Calculated properties

crystal, symmetry, method, result, lab value
MnCu₅Au₄, C2/m, r2SCAN, energy above hull (E_hull) 38 meV/atom; cohesive energy of the solid 3.72 eV atom⁻¹; density of states at the Fermi level 0.29 per eV per atom; band value of the electronic specific heat coefficient 6.8 mJ/(mol K²); ρ 13.44 g/cc; formation energy with SOC -0.096 eV atom⁻¹, -
Pt₂CuGe, P4/mmm, r2SCAN, energy above hull (E_hull) 98 meV/atom; cohesive energy of the solid 5.03 eV atom⁻¹; density of states at the Fermi level 0.32 per eV per atom; band value of the electronic specific heat coefficient 3.00 mJ/(mol K²); ρ 15.37 g/cc; formation energy with SOC -0.223 eV atom⁻¹, -
Ni2Te2BrCl, Pmm2, r2SCAN+rVV10, energy above hull (E_hull) 119 meV/atom; cohesive energy of the solid 3.40 eV atom⁻¹; density of states at the Fermi level 0.34 per eV per atom; band value of the electronic specific heat coefficient 4.74 mJ/(mol K²); ρ 6.01 g/cc; formation energy with SOC -0.457 eV atom⁻¹, -
Sc2NbPd9, P4/mmm, r2SCAN, energy above hull (E_hull) 0.0 meV/atom; cohesive energy of the solid 5.03 eV atom⁻¹; density of states at the Fermi level 0.16 per eV per atom; band value of the electronic specific heat coefficient 4.4 mJ/(mol K²); ρ 10.17 g/cc, -
ScTiCu₄ZnGa, P4/mmm, r2SCAN, energy above hull (E_hull) 14 meV/atom; cohesive energy of the solid 3.87 eV atom⁻¹; density of states at the Fermi level 0.40 per eV per atom; band value of the electronic specific heat coefficient 7.52 mJ/(mol K²); ρ 7.28 g/cc, -
V3Ni2Pd2As4, Pm, r2SCAN, energy above hull (E_hull) 46 meV/atom; cohesive energy of the solid 4.36 eV atom⁻¹; density of states at the Fermi level 0.49 per eV per atom; band value of the electronic specific heat coefficient 12.6 mJ/(mol K²); ρ 7.77 g/cc, -
NiRhZn₄, C2/m, r2SCAN, energy above hull (E_hull) 72 meV/atom; cohesive energy of the solid 2.93 eV atom⁻¹; density of states at the Fermi level 0.32 per eV per atom; band value of the electronic specific heat coefficient 4.50 mJ/(mol K²); ρ 9.08 g/cc, -
La₆Ni₂Pd, Immm, r2SCAN, energy above hull (E_hull) 24 meV/atom; cohesive energy of the solid 4.42 eV atom⁻¹; density of states at the Fermi level 0.72 per eV per atom; band value of the electronic specific heat coefficient 15.21 mJ/(mol K²); ρ 6.96 g/cc, -
Ti2Ta4W3, P-3m1, r2SCAN, energy above hull (E_hull) 47 meV/atom; cohesive energy of the solid 7.26 eV atom⁻¹; density of states at the Fermi level 0.88 per eV per atom; band value of the electronic specific heat coefficient 18.72 mJ/(mol K²); ρ 14.95 g/cc; formation energy with SOC -0.025 eV atom⁻¹, -
ScNiAl₅, P4/mmm, r2SCAN, energy above hull (E_hull) 11 meV/atom; cohesive energy of the solid 4.31 eV atom⁻¹; density of states at the Fermi level 0.29 per eV per atom; band value of the electronic specific heat coefficient 4.76 mJ/(mol K²); ρ 3.52 g/cc, -
Sc₂Fe₅GaB₂, P4/mbm, r2SCAN, energy above hull (E_hull) 178 meV/atom; cohesive energy of the solid 4.89 eV atom⁻¹; density of states at the Fermi level 0.45 per eV per atom; band value of the electronic specific heat coefficient 10.5 mJ/(mol K²); ρ 6.44 g/cc, -
LaAg₂Zn₄, I4/mmm, r2SCAN, energy above hull (E_hull) 34 meV/atom; cohesive energy of the solid 2.47 eV atom⁻¹; density of states at the Fermi level 0.30 per eV per atom; band value of the electronic specific heat coefficient 4.97 mJ/(mol K²); ρ 8.09 g/cc, -
Li₃Ce₂PaS₆, C2/m, r2SCAN, energy above hull (E_hull) 64 meV/atom; cohesive energy of the solid 4.98 eV atom⁻¹; density of states at the Fermi level 0.51 per eV per atom; band value of the electronic specific heat coefficient 14.5 mJ/(mol K²); ρ 4.54 g/cc; formation energy with SOC -1.912 eV atom⁻¹, -
Ti₂Cu₂Al, P4₂/mnm, r2SCAN, energy above hull (E_hull) 31 meV/atom; cohesive energy of the solid 4.42 eV atom⁻¹; density of states at the Fermi level 0.31 per eV per atom; band value of the electronic specific heat coefficient 3.70 mJ/(mol K²); ρ 5.72 g/cc, -
Y₅ZrN₆, C2/m, r2SCAN, energy above hull (E_hull) 0.0 meV/atom; cohesive energy of the solid 6.56 eV atom⁻¹; density of states at the Fermi level 0.13 per eV per atom; band value of the electronic specific heat coefficient 3.6 mJ/(mol K²); ρ 6.09 g/cc, -
delta-MoN, P6₃mc, r2SCAN, energy above hull (E_hull) 33 meV/atom; cohesive energy of the solid 5.72 eV atom⁻¹; density of states at the Fermi level 0.34 per eV per atom; band value of the electronic specific heat coefficient 1.60 mJ/(mol K²); ρ 9.09 g/cc, MoN (hexagonal): density 9.18 g/cm³ (theoretical density)